EuMn2P2 [P-3m1] | r²SCAN | E_hull 0.0 meV/atom | cohesive energy of the solid 4.10 eV per atom | density of states at the Fermi level 0.43 per eV per atom | band value of the electronic specific heat coefficient 5.05 mJ/(mol K²) | theoretical density 5.40 g cm⁻³
GaCuCa4 [#97] | r²SCAN | E_hull 87 meV/atom | cohesive energy of the solid 2.68 eV per atom | density of states at the Fermi level 0.83 per eV per atom | band value of the electronic specific heat coefficient 11.76 mJ/(mol K²) | theoretical density 2.73 g cm⁻³